{"formula": "YRh2In", "sg": "P4/mmm", "xc": "r²SCAN", "shortest Rh–In bond length [angstrom]": 2.81, "shortest Y–Rh bond length [angstrom]": 2.93}
{"formula": "Tl2P2S6", "sg": "Immm", "case": "temperature: 600, carriers: holes, doping: 19", "xc": "AMSET, without screening, in r²SCAN with spin-orbit coupling", "AMSET hole drift mobility at T = 600 K [cm² V⁻¹ s⁻¹]": 1, "p-type Seebeck coefficient S (10¹⁹ cm⁻³, 600 K, AMSET) [uV/K]": 548, "AMSET power factor S²σ at optimal hole doping at 600 K [μW/(cm K²)]": 3.0}
{"formula": "C20H12F4N2", "sg": "P21/c", "xc": "r²SCAN+rVV10", "N-site Vzz [×10²¹ V/m²]": -9.48, "quadrupole asymmetry parameter for nitrogen": 0.18, "magnitude of the N quadrupole coupling constant [MHz]": 4.68, "highest NQR transition frequency for N [MHz]": 3.73}
{"formula": "nickel germanide (NiGe)", "sg": "Pmmn", "xc": "r²SCAN+SOC", "density of electronic states g(E) within roughly 0.2 eV on either side of the Fermi level [states/eV per atom]": 0.301, "average band velocity magnitude at EF [10⁵ m/s]": 4.987}
{"formula": "Zr5Te4", "sg": "I4/m", "case": "-3% biaxial strain in the (001) plane", "xc": "revTPSS", "computed E_gap [eV]": 0.0}
{"formula": "(1 0 1)-oriented SrCu2O4 surface", "sg": "I41/a", "case": "top layer half a plane of Cu, then Sr, from the bulk band edges", "xc": "r²SCAN", "E_vac − E_VBM [eV]": 4.4}
{"formula": "Pt2AuZn3", "sg": "P4/mmm", "xc": "r²SCAN+D3(BJ)-ATM", "E_form [eV atom⁻¹]": -0.5}
{"formula": "Ca6AsP2Br3", "sg": "C2/m", "xc": "r²SCAN+rVV10", "effective mass of electrons [m_0]": 0.47}
{"formula": "BaB2S4", "sg": "Cc", "case": "positive charge carriers (holes)", "xc": "r²SCAN+SOC", "thermopower at 300 K for a doping level of 1e+18 cm⁻³ [uV/K]": 704, "thermopower at 300 K for a doping level of 1e+19 cm⁻³ [uV/K]": 506, "thermopower at 300 K for a doping level of 1e+20 cm⁻³ [uV/K]": 312, "thermopower at 300 K for a doping level of 1e+21 cm⁻³ [uV/K]": 137}
{"formula": "amorphous Zn42In30Mg28 oxide", "xc": "r²SCAN", "remark": "a learned potential made the glass", "static k value": 13.009}
{"formula": "Ca9Pd", "sg": "P63/mcm", "xc": "r²SCAN", "remark": "the magnetic order is undecided", "net spin moment [μ_B/atom]": 0.0}
{"formula": "Rb4NaCuO2Se", "sg": "P4/mmm", "xc": "r²SCAN+rVV10", "magnitude of the Na quadrupole coupling constant [MHz]": 11.5, "highest NQR transition frequency for Na [MHz]": 5.77, "Cu-site Vzz [×10²¹ V/m²]": -10.3, "quadrupole asymmetry parameter for copper": 0.00, "magnitude of the Cu quadrupole coupling constant [MHz]": 54.7, "highest NQR transition frequency for Cu [MHz]": 27.3}
{"formula": "V2PtSi2", "sg": "Immm", "case": "on the lattice of V2NiSi2", "xc": "r²SCAN", "avg. NN distance rNN [angstrom]": 2.310, "average Pt-site bond length (4 nearest neighbors) [angstrom]": 2.253}
{"formula": "4H silicon carbide (11-20) with a rhombohedral zinc hexafluorostannate (01-12) overlayer", "xc": "r²SCAN+rVV10", "work of separation W_sep [J/m2]": 2.28, "shortest nearest-neighbor distance across the interface [angstrom]": 1.63, "interface dipole [eV]": 1.45}
{"formula": "ordered Ti3Ga1.5Al0.5", "sg": "P21/m", "xc": "r²SCAN", "electronic density of states at the Fermi level N(EF) [per eV per atom]": 0.49}
{"formula": "Na3TaSe3S", "sg": "R3m", "xc": "r²SCAN+rVV10", "hull distance [meV/atom]": 103, "cohesive energy of the solid [eV atom⁻¹]": 3.97, "calculated density [g/cm3]": 2.51, "formation energy with SOC [eV atom⁻¹]": -1.103}